Calculated properties

[r²SCAN+rVV10] rhombohedral Ga7Te10(01-12) on a cubic CdS(110) substrate: separation work = 0.499 J/m2, minimum atom–atom distance between film and substrate = 2.34 Å, interfacial dipole = 0.247 eV
[HISS] VSn3SSe7 (Pm), sheet, 2 layers (remark: doubtful: this k-mesh is coarse for a metal): E_vac − E_VBM = 6.45 eV
[r²SCAN] strontium lutetium oxide (SrLu2O4) (Cmcm): r2SCAN Eg w/o SOC = 3.45 eV
[r²SCAN+rVV10] C14H20CoCuN4O12 (P-1): effective density of states at the valence band edge at room temperature = 9.6e+20 per cm³, VB1–VB2 splitting in the spin channel of the VBM = 0.00 eV, absolute energy difference between the majority- and minority-spin VBMs = 0.47 eV
[r²SCAN] YMgPt4Al2 (R-3m): R at λ = 450 nm = 57 %, R at λ = 550 nm = 68 %, R at λ = 633 nm = 70 %, R at λ = 650 nm = 70 %
[r²SCAN+rVV10] Cs5PtO2Se (P4/mmm): m* of holes parallel to the (001) plane = 2.9 mₑ, hole eff. mass (c direction) = 5.2 mₑ
[r²SCAN+rVV10] tin(II) thiocyanate (Sn(SCN)2) (P-1): formation energy per atom = 0.12 eV/atom
[r²SCAN] SrVTeO6 (P-31c): formation energy per atom = -2.23 eV/atom
[r²SCAN+rVV10 shifted to the HSE06 gap] Sn3Te2I2 (C2/m): calculated absorption edge offset above Eg = 0.08 eV, photon energy hν at the 10 per micron onset of direct absorption = 1.45 eV, direct optical absorption coefficient α at λ = 589 nm = 67 per μm, ideal solar conversion efficiency of a 0.5 micron thick PV cell without phonon-assisted absorption = 29.2 %
[r²SCAN+rVV10] Sn3S5Se (P3m1): calculated Eg = 0.24 eV
[r²SCAN+rVV10] LiZrCl4 (P2/m): Zr local moment = 0.09 μB
[HSE] Cu2BeGeSe4 (I-42m): calculated direct gap Eg^dir = 0.78 eV, calculated band gap in the presence of spin-orbit coupling = 0.63 eV, calculated min. direct gap (incl. SOC) = 0.69 eV
[HSE] YAgTe2 (P-421m): calculated direct gap Eg^dir = 1.49 eV, calculated band gap in the presence of spin-orbit coupling = 1.38 eV, calculated min. direct gap (incl. SOC) = 1.41 eV
[r²SCAN+U+rVV10] Cs3CoCl5 (I4/mcm): CBM effective mass = 17.00 mₑ
[r²SCAN] LaMg4Zn2 (Cmmm): bulk modulus B0 = 48 GPa
[PBEsol+DMFT] CTi2 (P-3m1): maximum dynamically screened moment of a d shell in the paramagnetic state = 0.108 μB, highest instantaneous on-site magnetic moment of the d electrons = 1.561 μB, quasiparticle mass enhancement = 1.135
[r²SCAN shifted to the HSE06 gap] AgRhS2 (R-3m): calculated absorption edge offset above Eg = 0.51 eV, photon energy hν at the 10 per micron onset of direct absorption = 2.31 eV, direct optical absorption coefficient α at λ = 589 nm = 0.00 per μm, ideal solar conversion efficiency of a 0.5 micron thick PV cell without phonon-assisted absorption = 14.0 %
[r²SCAN] Fe2Pd3Au (P4/mmm): saturation magnetization = 0.97 T, spin polarization ratio at the Fermi level = -65 %
[r²SCAN+rVV10] BaCeBeSe4 (P21/m): formation energy per atom = -1.75 eV/atom
[r²SCAN+rVV10 shifted to the HSE06 gap] C15H14ClN (Cc): n (λ = 589 nm, E at 3° to a) = 1.60, refractive index at 589 nm nearly normal to the ab plane = 1.90, refractive index at 589 nm for light polarized along b = 2.24
[r²SCAN+rVV10] CrMo2Se4S2 (Pc), at 600 K: median mean free path of heat-carrying phonons = 62 nm, median group velocity of heat-carrying phonons = 3.0 km s⁻¹, median phonon scattering time for heat-carrying modes = 14 ps
[r²SCAN] Ta2Ru6B (Fm-3m): per-atom electron population of the occupied Ta(5d) states = 3.7, centroid of the occupied Ta 5d PDOS (EF = 0) = -2.70 eV, per-atom electron population of the occupied Ru(4d) states = 7.2, centroid of the occupied Ru 4d PDOS (EF = 0) = -2.73 eV, per-atom electron population of the occupied B(2p) states = 2.4, centroid of the occupied B 2p PDOS (EF = 0) = -4.71 eV
[r²SCAN] KAu4Sn6 (Fddd): mass per unit volume = 9.41 g cm⁻³, ΔE vs. competing phases = -14 meV per atom, E_coh per atom = 3.31 eV/atom, DOS at the Fermi level = 0.29 per eV per atom
[r²SCAN+rVV10] a-Si0.6Y0.29Al0.11O1.8 (remark: a learned potential made the glass): mass density ρm = 3.371 g cm⁻³, Young's modulus of elasticity = 83.176 GPa, average cation CN = 4.777, mean nearest-neighbour bond distance = 1.923 Å, per-atom formation energy = -3.250 eV/atom